Simulation summary

When n-type conduction in orthorhombic BaCaMgSb₂ (No. 36) is calculated with HSE06 + spin-orbit coupling, the Seebeck coefficient at 600 K (doping 1e+18 per cm³) is -464 μV/K, the Seebeck coefficient at 600 K (doping 1e+19 per cm³) is -271 μV/K and the Seebeck coefficient at 600 K (doping 1e+20 per cm³) is -108 μV/K.

When amorphous Si$_{0.73}$Sc$_{0.2}$Ta$_{0.07}$O$_{1.935}$ is calculated with a learned potential, the density is 2.763 g/cm³, the number density is 66.835 atoms/nm³ and the mean coordination of the cations is 4.332.